At the HSE06+D3 level, CaThN2 (R-3m) shows a net magnetization of 0.00 μ_B/atom.